Computed values

Hf1 Mg1 Ni1 O4 [P4₁22]
functional: PBE+U
remark: another spin order may be lower
net moment: 2.00 μB/formula unit

o'-P2O5 [Pnma]
functional: r2SCAN+rVV10
total magnetic moment: 0.00 μB per formula unit